B3PW91 gives tetragonal ZnTa<sub>2</sub>O<sub>6</sub> (space group P4<sub>2</sub>/mnm, No. 136) (+1% biaxial strain parallel to (100)) a calculated electronic band gap of 4.7 eV. Measurements on unstrained ZnTa2O6 (Pbcn) find a band gap of 4.36 eV. r2SCAN+rVV10 with HSE06 band edges predicts that trigonal BaZnO<sub>2</sub>(10-10) grown on trigonal HfSe<sub>2</sub>(0001) has a valence-band edge of the film above that of the substrate of -0.251 eV and a conduction-band edge of the film above that of the substrate of 2.73 eV. r²SCAN gives Zr(TeO3)2 (space group P21/c) a magnetic moment per atom of 0.0 μB per atom. PBEsol+SOC gives orthorhombic TaAg<sub>2</sub> (space group Immm, No. 71) a calculated electronic band gap of 0.0 eV. r2SCAN+rVV10 gives Sn-119 Mossbauer data on triclinic RbBiSn<sub>2</sub>Cl<sub>8</sub> (space group P-1, No. 2) a tin isomer shift referenced to SnO<sub>2</sub> or CaSnO<sub>3</sub> of 3.88 mm/s, a quadrupole splitting (QS) at the Sn site of 1.22 mm/s, a V<sub>zz</sub> at the Sn nucleus of -14.7 ×10²¹ V/m² and a Sn quadrupolar asymmetry parameter η<sub>Q</sub> of 0.16. r²SCAN predicts that Rh3Pt3Sn2 (space group Pmmm) has an interband imaginary permittivity ε″ at 3 eV of 18 and an interband imaginary permittivity ε″ at 5 eV of 7.6. r²SCAN predicts that tetragonal RuAl<sub>14</sub> (space group P4<sub>2</sub>/mnm, No. 136) has a volume of 16 A^3/atom. r²SCAN gives hexagonal Mg<sub>3</sub>Ga<sub>2</sub>Al<sub>3</sub> (space group P6<sub>3</sub>/mmc, No. 194) a volume of 19 A^3/atom. HSE06 predicts that rhombohedral MoBr<sub>6</sub> (space group R-3, No. 148) (at a pressure of 4 GPa) has a calculated minimum direct band gap of 0.431 eV. r²SCAN predicts that orthorhombic NaCuF<sub>4</sub> (space group Cmc2<sub>1</sub>, No. 36) has an effective hole mass along the crystallographic c axis of 3.8 m_0 and a b-axis hole mass m<sub>h</sub>,b of 48 m_0. r²SCAN gives tetragonal BaCuZnGe<sub>2</sub> (space group I-4m2, No. 119) a Drude plasma frequency of 4.49 eV, a root mean square (RMS) electron velocity on the Fermi surface of 7.16 ×10⁵ m/s, a ρ<sub>0λ</sub> product of 18.1 ×10⁻¹⁶ Ω m², a smallest intraband plasma frequency of 3.98 eV, a plasma frequency along the direction where it is highest of 4.73 eV and an electrical resistivity times electron mean free path (ρ·λ) for transport along the best axis of 16.9 ×10⁻¹⁶ Ω m². r²SCAN gives hexagonal HfZrCu<sub>4</sub>Al<sub>2</sub> (space group P-6m2, No. 187) a reflection dip wavelength λ<sub>dip</sub> of 690 nm and a reflectivity at the bottom of the spectral dip of 47 %. rVV10 predicts that trigonal PtPdTe<sub>3</sub>S (space group P3m1, No. 156) has an a-axis lattice constant of 4.029 Å, a unit cell dimension c of 10.30 Å, a calculated density of 8.213 g/cm3 and an average nearest-neighbour interatomic distance of 2.684 Å. HSE06 gives wurtzite-stannite Cu<sub>2</sub>ZnSnS<sub>4</sub> a calculated minimum direct band gap of 1.34 eV, a calculated band gap including spin-orbit coupling of 1.34 eV, a calculated density of 4.51 g/cm3 and an energy relative to competing phases of 7 meV per atom. When Cu2ZnSnS4 (tetragonal) is measured, the density is 4.49 g/cm³ (directly measured). r²SCAN predicts that ZrRhAg2 (space group I4/mmm) has a first-neighbor distance r(Ag–Ag) of 2.72 Å and a minimum Zr–Rh interatomic distance of 2.72 Å. r2SCAN+rVV10 predicts that orthorhombic MgNiGe (space group Pnma, No. 62) has a calculated density of 5.81 g/cm3, an energy relative to competing phases of -7 meV per atom, an E<sub>coh</sub> per atom of 3.96 eV per atom and a density of states at the Fermi level of 0.39 per eV per atom. r2SCAN+rVV10 with HSE06 band edges predicts that tetragonal BPO<sub>4</sub>(100) grown on SiC(100) (F-43m) has a valence-band edge of the film above that of the substrate of -3.80 eV and a conduction-band edge of the film above that of the substrate of 3.61 eV. HSE06 predicts that monoclinic BaAs<sub>2</sub>P (space group C2/m, No. 12) has a calculated minimum direct band gap of 1.44 eV and a calculated band gap including spin-orbit coupling of 0.91 eV. G₀W₀@r2SCAN, with spin-orbit coupling where it matters, at 300 K gives Pr2SeS2 (space group Pnma) (start: r²SCAN, carriers: electrons) (remark: without spin-orbit coupling) a conduction-band density of states mass from G₀W₀ of 0.38 m_0. CHGNet 0.3.0 (machine-learned potential) predicts that orthorhombic FeB (space group Cmcm, No. 63) (+1% uniaxial strain parallel to [010]) has an energy difference ΔE with respect to the unstrained lattice of 0.327 meV per atom and an axial stress under uniaxial loading (tensile positive) of 1.210 GPa. r2SCAN+rVV10 with HSE06 band edges predicts that trigonal Mg<sub>3</sub>Nb<sub>6</sub>O<sub>11</sub>(11-20) grown on rhombohedral GeTe(11-20) has a conduction-band edge of the film above that of the substrate of 0.39 eV. HSE06 gives monoclinic GdTaO<sub>4</sub> (space group P2/c, No. 13) ((001) plane strained biaxially by +2%, remaining dimensions unchanged) a calculated electronic band gap of 5.8 eV. r²SCAN gives tetragonal Ba<sub>2</sub>Mn<sub>2</sub>Co<sub>4</sub>Ni<sub>4</sub>Be<sub>3</sub>Si<sub>3</sub>As<sub>4</sub> (space group I4/mmm, No. 139) a formation enthalpy of -0.6 eV per atom. r2SCAN+rVV10 predicts that the (001) surface of TaNb5C4 (space group C2/m) has an E<sub>surf</sub> of 3.1 J m-2.